Calculated properties

monoclinic CuCr2O4(SO4)2 (space group P2_1/c, #14) by DFT-r2SCAN (remark: the magnetic order is undecided) => total spin moment 0.00 μB/formula unit
rhombohedral Ce2SeF4 (space group R-3m, #166) by r²SCAN+U => total magnetic moment per formula unit 0.00 μB
Ba2CuGa (space group R3m) by r²SCAN+rVV10 => total magnetic moment per formula unit 0.00 μB
hexagonal LuPdZn (space group P-62m, #189) by DFT-PBE => magnetic moment 0.00 μB/formula unit
orthorhombic Fe4Ni3Mn (space group Pmmm, #47) by DFT-HSE06 (remark: doubtful: it relaxed to a cell whose proportions differ from the given one's by over 8%; another spin order may be lower) => total magnetic moment 18.65 μB per formula unit
orthorhombic CoPt2 (space group Cmcm, #63) by DFT-r2SCAN => net moment 2.78 μB/formula unit
orthorhombic V3(BO3)2 (space group Pnnm, #58) by r²SCAN+U => magnetic moment 0.00 μB per formula unit
monoclinic Eu11Zn6Sb12 (space group C2/m, #12) by r²SCAN+rVV10 (remark: the magnetic order is undecided) => magnetic moment 76.93 μB per formula unit
Co4Cu3 (space group I4/mmm) by mBEEF (remark: another spin order may be lower) => magnetic moment per formula unit 6.90 μB
Ag2In2Te3S (space group C2) by DFT-HSE06 => magnetic moment 0.00 μB/formula unit
cubic Mo4FeS8 (space group F-43m, #216) by DFT-r2SCAN (remark: another spin order may be lower) => magnetic moment 3.99 μB per formula unit
hexagonal SnMo2VS8 (space group P-6m2, #187) by DFT (LDA) => total spin moment 0.02 μB/formula unit